DFT results

r²SCAN+U run on BaYCoMnO5 in Cm finished: transport spin polarization P_t = 8 %
r²SCAN+rVV10 run on CsFeTiSe3 in P21/m, monoclinic finished: transport spin polarization P_t = -100 %
r²SCAN run on Sr3SnRuO7 in I4mm finished: transport spin polarization P_t = -72 %
r²SCAN run on SrNb2F11 in Ibam, orthorhombic finished: transport spin polarization P_t = 100 %
r²SCAN run on LiCe3Pa3S8 in R-3m finished: transport spin polarization P_t = -55 %
r²SCAN run on Ce2AmO6 in P-3m1, trigonal finished: transport spin polarization P_t = 100 %